1. Ba2GaAl7 (P-4m2, No. 115): r2SCAN meta-GGA interband ε2 (3 eV) 17, interband ε2 (5 eV) 4.3